Simulation summary

Compound, Symmetry, Functional, Result
Ca3Pd2, "Immm, No. 71", MS0, unit cell volume 261.4 Å³; number of formula units Z 2
ZrCu2Ni2In, P-4m2, PET-OMat-S (machine-learned potential), unit cell volume 171.4 Å³; number of atoms in the cell 12